DFT results

BaCoO7P2 (No. 14) was studied in hybrid DFT (HSE06), where its calculated E_g^dir equals 4.88 eV.
Within hybrid DFT (HSE06), rock salt strontium polonide is found to have a calculated E_g^dir of 2.34 eV, a D_calc of 6.13 g/cm³ and a decomposition energy ΔE_d (compound minus competing phases) of -354 meV/atom. Measurements on it find a density of 6.3 g/cm³ (halite type).